DFT results

With DFT (r2SCAN), we obtain for CuAu5Bi4 (space group I4) an energy above hull of 54 meV/atom, a cohesive energy of 2.98 eV/atom, a states at Fermi level of 0.43 per eV per atom, an unenhanced Sommerfeld coefficient of 10.1 mJ/(mol K²), a density of 13.81 g/cm³ and a formation energy with spin-orbit coupling of 0.078 eV/atom.
With r2SCAN+rVV10, we obtain for WMo3Te2Se6 (space group P-6m2) an isochoric heat capacity (50 K) of 68 J/(mol K), an isochoric heat capacity (100 K) of 170 J/(mol K), an isochoric heat capacity (200 K) of 253 J/(mol K), an isochoric heat capacity (298 K) of 277 J/(mol K), an isochoric heat capacity (600 K) of 294 J/(mol K) and an isochoric heat capacity (1000 K) of 298 J/(mol K).
Calculations on AlGaCo4Ti2 (space group P4/mmm, tetragonal) (P4/mmm order with 67% unlike pairs) with PBEsol+DMFT yield an electronic heat capacity coefficient γ of 32.152 mJ/(mol K²).
With DFT (r2SCAN), we obtain for ZrPt2Au (space group I-4m2) an energy above hull of 53 meV/atom, a cohesive energy of 6.00 eV/atom, a states at Fermi level of 0.27 per eV per atom, an unenhanced Sommerfeld coefficient of 2.56 mJ/(mol K²), a density of 16.7 g/cm³ and a formation energy with spin-orbit coupling of -0.867 eV/atom.
Calculations on Ba2TeF2 (space group I4/mmm, tetragonal) with r2SCAN+rVV10 yield an isochoric heat capacity (50 K) of 49.0 J/(mol K), an isochoric heat capacity (100 K) of 86.5 J/(mol K), an isochoric heat capacity (200 K) of 111.5 J/(mol K), an isochoric heat capacity (298 K) of 118.5 J/(mol K), an isochoric heat capacity (600 K) of 123.0 J/(mol K) and an isochoric heat capacity (1000 K) of 124.0 J/(mol K).
Calculations on AlAu5 (space group C2/m, monoclinic) with DFT (r2SCAN) yield an energy above hull of 35 meV/atom, a cohesive energy of 3.59 eV/atom, a states at Fermi level of 0.27 per eV per atom, an unenhanced Sommerfeld coefficient of 3.84 mJ/(mol K²), a density of 16.37 g/cm³ and a formation energy with spin-orbit coupling of -0.147 eV/atom.
With r2SCAN+rVV10, we obtain for SnH5C2PO3 (space group Cc) a vibrational entropy (50 K) of 23 J/(mol K), a vibrational entropy (100 K) of 59 J/(mol K), a vibrational entropy (200 K) of 121 J/(mol K), a vibrational entropy (298 K) of 172 J/(mol K), a vibrational entropy (600 K) of 292 J/(mol K) and a vibrational entropy (1000 K) of 406 J/(mol K).
With DFT (r2SCAN), we obtain for MnY2C2 (space group Pnma, orthorhombic) an energy above hull of 24 meV/atom, a cohesive energy of 5.72 eV/atom, a states at Fermi level of 0.25 per eV per atom, an unenhanced Sommerfeld coefficient of 2.90 mJ/(mol K²) and a density of 5.46 g/cm³.